{"formula": "SiGe", "case": "F migration by the interstitial mechanism, ordered zinc-blende, charge +1", "xc": "RPA+ on r²SCAN's orbitals", "remark": "At the lowest form or the saddle a carrier is only weakly bound, and spreads over much of the supercell; r2SCAN's gap at that k-point is only 0.36 eV in one structure, and the RPA is unsure at small gaps; not checked against measurements", "3D migration barrier [eV]": 1.22}
{"formula": "Bi2ZnCrO6", "sg": "Cm", "xc": "r²SCAN+U", "energy above the ground-state hull [meV/atom]": 88, "crystal density [g/cm^3]": 8.16, "formation energy E_f calculated with spin–orbit coupling (SOC) [eV per atom]": -1.522}
{"formula": "W(110) on Li-ended LiAlO2(101) (γ-LiAlO2 structure)", "xc": "r²SCAN+rVV10 with HSE06 band edges", "electron injection barrier [eV]": 1.62}
{"formula": "Nb₃Ta₂Ti₃", "sg": "No. 71", "xc": "DFT-r2SCAN", "average Bader volume of Ti [Å³]": 12.5, "average Bader volume of Ta [Å³]": 20.1, "average Bader volume of Nb [Å³]": 21.6}
{"formula": "Hf₅K₄O₁₂", "sg": "No. 164", "case": "at T = 600 K", "xc": "DFT-r2SCAN", "50% thermal conductivity accumulation frequency at 100 nm grain size [cm^-1]": 64, "90% thermal conductivity accumulation frequency at 100 nm grain size [cm^-1]": 272}
{"formula": "double perovskite TmSr₂SbO₆", "case": "at T = 300 K", "xc": "DFT-r2SCAN", "phonon frequency below which 50% of the heat is carried [cm^-1]": 59, "phonon frequency below which 90% of the heat is carried [cm^-1]": 170}
{"formula": "Pd₃Ca₂Sb₄", "sg": "No. 139", "xc": "DFT-r2SCAN", "electronic density of states N(E_F) with SO coupling [per eV per atom]": 0.40}
{"formula": "alpha-sodium aluminum dioxide", "sg": "No. 166", "xc": "DFT-r2SCAN", "density of states effective mass for electrons [m_0]": 0.42, "300 K effective density of conduction-band states N_C [per cm³]": 6.7e+18, "ΔE to next CB [eV]": 3.44, "valence-band hole effective mass [m_0]": 3.0, "m_dh* [m_0]": 12, "effective DOS N_v (T = 300 K) [per cm³]": 9.9e+20}
{"formula": "Sn₂AuAg", "sg": "No. 160", "xc": "DFT-r2SCAN", "Im ε_inter at ħω = 0.5 eV": 59, "Im ε_inter at ħω = 0.75 eV": 46, "Im ε_inter at ħω = 1 eV": 62, "Im ε_inter at ħω = 1.25 eV": 48, "Im ε_inter at ħω = 1.5 eV": 36, "Im ε_inter at ħω = 2 eV": 14}
{"formula": "SrB2PtO6", "sg": "R-3", "xc": "DFT-r2SCAN", "minimum optical phonon frequency ω_min at the Γ point (imaginary modes negative) [cm^-1]": 120.6, "average high-frequency dielectric constant": 4.102, "n_∞ (orientational average)": 2.025, "extraordinary minus ordinary refractive index": -0.357}
{"formula": "cubic trimagnesium diphosphide", "case": "N_P, Wyckoff 8a (0, 0, 0), at the chemical potential limit that most favors the defect", "xc": "r²SCAN with HSE06 band edges", "energy of defect formation with the Fermi level at the gap centre [eV]": 1.20}
{"formula": "Al₄C₂SeS", "sg": "No. 82", "case": "electrons in the conduction band", "xc": "r²SCAN with spin–orbit coupling", "thermopower S with 1e+18 carriers/cm³ at 600 K [μV K⁻¹]": -453, "thermopower S with 1e+19 carriers/cm³ at 600 K [μV K⁻¹]": -261, "thermopower S with 1e+20 carriers/cm³ at 600 K [μV K⁻¹]": -114}
{"formula": "RbIrCdH6", "sg": "P312", "xc": "DFT-r2SCAN", "energy above the ground-state hull [meV/atom]": 0.0, "crystal binding energy relative to isolated atoms [eV per atom]": 2.82, "crystal density [g/cm^3]": 5.17, "formation energy E_f calculated with spin–orbit coupling (SOC) [eV per atom]": -0.267}
{"formula": "melilite-type MnEu₂Si₂O₇", "xc": "r²SCAN+U", "shortest Si–O bond length [Å]": 1.60, "shortest Mn–O bond length [Å]": 2.03, "shortest Eu–O bond length [Å]": 2.55}
{"formula": "Al₄Mg₂Ca₃", "sg": "No. 12", "xc": "DFT-r2SCAN", "unscreened free-carrier plasma energy ħω_p [eV]": 3.20, "lowest bare plasma energy over all polarisations [eV]": 2.66, "lowest plasmon energy [eV]": 11.96, "localized surface plasmon resonance quality factor −ε_1/ε_2 at 633 nm": 0.42, "opaque-surface solar absorptance α_sol [%]": 39, "visible light transmittance of a 10 nm film [%]": 24}
{"formula": "Mg₁₇YLa", "sg": "No. 160", "xc": "DFT-r2SCAN", "bare plasma frequency ω_pl [eV]": 3.06, "root-mean-square Fermi velocity [×10⁵ m/s]": 4.94, "ρλ [×10⁻¹⁶ Ω m²]": 27.4, "smallest intraband plasma frequency [eV]": 2.96, "largest intraband plasma frequency [eV]": 3.26, "figure of merit ρλ along the optimal transport axis [×10⁻¹⁶ Ω m²]": 24.7}
{"formula": "AuGe₅Se₄", "sg": "No. 139", "xc": "DFT-r2SCAN", "number of electrons in occupied 5d states per Au atom": 9.6, "mean energy of the filled gold 5d states measured from the Fermi level [eV]": -4.93, "number of electrons in occupied 4s states per Ge atom": 1.8, "mean energy of the filled germanium 4s states measured from the Fermi level [eV]": -7.66, "number of electrons in occupied 4p states per Ge atom": 2.1, "number of electrons in occupied 4p states per Se atom": 4.3}
{"formula": "GeHfO₄", "sg": "No. 65", "xc": "DFT-r2SCAN", "orientationally averaged effective hole mass (harmonic average) [m_0]": 1.659}
{"formula": "platinum sesquisulfide", "sg": "No. 166", "xc": "G0W0 from r²SCAN", "G0W0 quasiparticle lifetime of electrons 2 eV above the Fermi level [fs]": 9.3, "inelastic mean free path (IMFP) of 2 eV electrons from G₀W₀ [nm]": 2.2, "inelastic mean free path (IMFP) of 5 eV electrons from G₀W₀ [nm]": 1.0, "G0W0 quasiparticle lifetime of holes 2 eV below the Fermi level [fs]": 10.5, "inelastic scattering length of holes at 2 eV in the G0W0 approximation [nm]": 3.4}
{"formula": "In₅Rh₆Ta", "sg": "No. 65", "xc": "DFT-r2SCAN", "elastic constant C11 [GPa]": 266, "elastic constant C12 [GPa]": 120, "elastic constant C13 [GPa]": 150, "elastic constant C22 [GPa]": 259, "elastic constant C23 [GPa]": 155, "elastic constant C33 [GPa]": 223}
{"formula": "CsVO₅P", "sg": "No. 19", "xc": "r²SCAN+U", "effective DOS N_v (T = 300 K) [per cm³]": 1.7e+21, "E(VB) − E(VB−1) in the spin channel of the valence-band maximum [eV]": 0.00, "energy separation between the spin-up and spin-down valence-band maxima [eV]": 1.73}
{"formula": "VRhPd6", "sg": "P4/mmm", "xc": "DFT-PBEsol", "magnetic moment [Bohr magnetons per atom]": 0.0}
{"formula": "C₁₂H₈AgN₃O₅", "sg": "No. 2", "xc": "r²SCAN+rVV10", "energy above the ground-state hull [meV/atom]": 387, "crystal binding energy relative to isolated atoms [eV per atom]": 5.09, "crystal density [g/cm^3]": 2.29}
{"formula": "Zn₄LaCa₂Si₄", "sg": "No. 71", "xc": "DFT-r2SCAN", "number of electrons in occupied 5d states per La atom": 2.5, "mean energy of the filled lanthanum 5d states measured from the Fermi level [eV]": -2.34, "number of electrons in occupied 4f states per La atom": 0.2, "mean energy of the filled lanthanum 4f states measured from the Fermi level [eV]": -1.99, "number of electrons in occupied 3d states per Zn atom": 9.9, "mean energy of the filled zinc 3d states measured from the Fermi level [eV]": -7.82}
{"formula": "GaInBa₂O₅", "sg": "No. 74", "xc": "DFT-r2SCAN", "electron–LO-phonon coupling constant α_e": 1.72, "electron-polaron binding energy E_b [meV]": 90, "electron polaron mass [m_0]": 0.39, "average LO phonon energy [meV]": 51}
{"formula": "MnTlFrF₅", "sg": "No. 47", "xc": "DFT-r2SCAN", "magnetic moment [Bohr magnetons per atom]": 0.0}
{"formula": "TlRbGeSeS₂", "sg": "No. 12", "xc": "r²SCAN+rVV10", "main component V_zz of the EFG tensor at Rb [×10²¹ V/m²]": 2.77, "Rb-site field-gradient asymmetry parameter": 0.41, "magnitude of e²qQ/h at the Rb site [MHz]": 8.93, "Rb NQR frequency ν_NQR (highest line) [MHz]": 4.59, "main component V_zz of the EFG tensor at Tl [×10²¹ V/m²]": -7.48, "Tl-site field-gradient asymmetry parameter": 0.46}
{"formula": "Pt₆BaB₃", "sg": "No. 1", "xc": "DFT-r2SCAN", "Ba 5d PDOS at E_F (states/eV/Ba atom)": 0.22, "Pt 5d PDOS at E_F (states/eV/Pt atom)": 0.21, "B 2p PDOS at E_F (states/eV/B atom)": 0.19}
{"formula": "BaSc₂P₄O₁₄", "sg": "No. 2", "case": "at T = 300 K", "xc": "DFT-r2SCAN", "a-axis lattice thermal conductivity [W/mK]": 2.5, "lattice contribution to the b-axis thermal conductivity [W/mK]": 2.2, "lattice part of the thermal conductivity along c [W/mK]": 2.5}
{"formula": "W₂Se", "sg": "No. 12", "xc": "MVS", "calculated electronic band gap [eV]": 0.0}
{"formula": "Zn4Se3Te", "sg": "I-42m", "xc": "HISS+SOC", "calculated electronic band gap [eV]": 2.4}
{"formula": "strontium orthoplumbate", "sg": "No. 55", "xc": "an optimally tuned hybrid (PBE-based)", "SR exact-exchange weight from optimal tuning [%]": 19.5, "spread of the Wannier function used for tuning [Å²]": 1.21}